Simulation summary

InAlP2 [P-4m2], at 600 K by DFT-r2SCAN -> median free path ℓ of the phonons that carry heat 120 nm, median phonon group velocity (heat-carrying modes) 3.1 km/s, median lifetime of heat-carrying phonons 36 ps
AgBi5Te8 [F-43m], evaluated at temperature T = 300 K by r2SCAN+rVV10 -> median free path ℓ of the phonons that carry heat 14 nm, median phonon group velocity (heat-carrying modes) 0.88 km/s, median lifetime of heat-carrying phonons 16 ps
Tb2S3 [Pnma], at 300 K by DFT-r2SCAN -> median free path ℓ of the phonons that carry heat 27 nm, median phonon group velocity (heat-carrying modes) 2.4 km/s, median lifetime of heat-carrying phonons 11 ps
Cl5K2La [Pnma], evaluated at temperature T = 300 K by r2SCAN+rVV10 -> median free path ℓ of the phonons that carry heat 11 nm, median phonon group velocity (heat-carrying modes) 1.8 km/s, median lifetime of heat-carrying phonons 5.6 ps